Computed values

compound & space group & theory & CIE L* & CIELAB red-green coordinate a* & color parameter b* & CIELAB chroma \\
\hline
InLa$_{12}$Rh$_6$ & Im$\bar{3}$ & DFT-r2SCAN & 78 & 1 & 5 & 5 \\
In$_2$Mg$_3$Sn$_4$ & C2/m & DFT-r2SCAN & 93 & 0.00 & -1 & 1 \\
NbTaZr & Imma & DFT-r2SCAN & 82 & -1 & -3 & 3 \\
Al$_2$LaPt$_4$Zn & R$\bar{3}$m & DFT-r2SCAN & 85 & -2 & 12 & 12 \\